DFT results

Cr2FeIr8 (space group #12) / r2SCAN meta-GGA / cell volume 303.2 Å³ / number of formula units Z 2